First-principles data

formula, symmetry, case, functional, remark, specific surface energy [J m-2]
Co3Y2Ge(10-10) slab, "P6_3/mmc, #194", 4.5 Å thick film, PET-OMat-S (machine-learned potential), -, 1.22
NiNbGe(112) slab, "Pnma, #62", NM calculation, DFT-r2SCAN, -, 2.05
MgGeB2O6(01-12) slab, "R-3, #148", -, DFT-r2SCAN, -, 1.13
Zr2C(0001) slab, "P-3m1, #164", -, r2SCAN+rVV10, -, 1.55
K3NaMg2Si2O8, Pca21, (101) surface, r2SCAN+rVV10, -, 0.86
MoHfSb4(010) slab, "Cm, #8", 3.6 Å thick film, r2SCAN+SOC, doubtful: it includes the strain energy of another functional's geometry, 0.94
SiCF8(210) slab, "P-43m, #215", -, r2SCAN+rVV10, -, 0.07
Sm3La(0001) slab, "P6_3/mmc, #194", -, DFT-r2SCAN, -, 0.84
MoLaN3(02-21) slab, "R3c, #161", -, DFT-PBEsol, -, 1.36
AgPdO2(100) slab, "C2/m, #12", 5.7 Å thick film, DFT-HSE06, -, 0.96
Nb2TaGe6(001) slab, "C222, #21", 13.5 Å thick film, DFT-PBEsol, -, 1.97
Cu2K4Te2S(110) slab, "I-42m, #121", -, DFT-r2SCAN, perhaps lowered by a distortion, 0.15